First-principles data

| Crystal | Symmetry | System | Functional | Remark | Result |
|---|---|---|---|---|---|
| PbZnP2O7 | P2_1/c | - | r2SCAN meta-GGA | - | optical dielectric constant 3.24; ε0 − ε∞ 9.70; optical refractive index 1.80; refractive index anisotropy (Δn) 0.044; sub-gap reflectivity R 0.082; electronic polarizability 14.5 Å³ per formula unit |
| SrLu2O4 | Pnma | O vacancy, site 4c at 0.48 0.25 0.28, in the growth that favours it most | r2SCAN with HSE06 band edges | further charges may be stable | defect formation energy ΔHD,q (q = +2, EF = EV) -5.79 eV; defect formation energy ΔHD,q (q = +1, EF = EV) -2.96 eV; defect formation energy ΔHD,q (q = 0, EF = EV) 1.03 eV |
| calcium triflate (CaC2S2O6F6) | R-3 | - | r2SCAN+rVV10 shifted to the HSE06 gap | - | refractive index at 589 nm (E ⊥ c) 1.49; refractive index along the c axis at 589 nm 1.45 |
| PdTeSe4 | P2/m | - | r2SCAN meta-GGA | doubtful: the cell and its end members may not have kept one structure | mixing energy relative to PdTe5 and PdSe5 in the P2/m structure -31.00 meV per atom |
| Ti2V11 | R-3m | - | r2SCAN meta-GGA | - | cell volume per atom 14.2 Å³ per atom |
| AgCuZnSnTe4 | I-4 | hydrogen interstitial defect | HSE06 hybrid DFT | - | (+/0) donor level above the valence band 0.44 eV; (+/0) donor level below the conduction band 0.00 eV |
| CaRuCoO6 | P-31m | - | GGA-PBEsol | - | DOS within ~0.4 eV of EF 0.582 states/eV per atom; degree of spin polarisation around EF -29.55 %; maximum local spin moment 1.106 μ_B |
| Ba6TeSe3S2 | C2/m | - | r2SCAN+rVV10 | - | max. phonon frequency 216 cm-1; maximum ωLO(Γ) 216 cm-1; average phonon frequency 105 cm-1; Debye temperature ΘD based on the mean phonon frequency ⟨ω⟩ 202 K; largest gap in the vibrational density of states (VDOS) 0 cm-1; E_ZPE 19.5 meV per atom |
| KAg2SbS3 | P-1 | - | PBE0 | - | calculated minimum vertical gap between the valence and conduction bands 3.40 eV |
| MgZn3O4 | Pmn21 | at 600 K | r2SCAN meta-GGA | - | median phonon mean free path for heat conduction 55 nm; thermal-conductivity-weighted median phonon group velocity 2.8 km s⁻¹; median relaxation time of heat-carrying phonons 18 ps |
| Pna21 CdP2(100) on F-43m GaAs(110) | - | - | r2SCAN+rVV10 | - | interfacial work of separation 0.904 J/m^2; shortest nearest-neighbour distance across the interface 2.43 Å; interface dipole Δ -0.609 eV |
| LiNi4Al3 | P4/mmm | - | r2SCAN meta-GGA | - | average vacancy-set energy 0.92 eV |
| Ba2NiF6 | P-3m1 | - | r2SCAN+U | - | E_hull 0.0 meV per atom; mass density 5.76 g cm⁻³ |
| (110) Zr4TiIn5 surface | P4/mmm | 6.5 Å thick layer | BEEF-vdW | - | DOS within ~0.2 eV of EF 1.232 states/eV per atom |
| Ag2CdSnSe2S2 | Fmm2 | substitutional antimony impurity at the tin site | r2SCAN+rVV10 with HSE06 band edges | - | (+/0) donor level above the valence band 0.66 eV; (+/0) donor level below the conduction band 0.25 eV |
| MnFe3 | P6_3/mmc | - | r2SCAN meta-GGA | - | mass density 7.65 g cm⁻³ |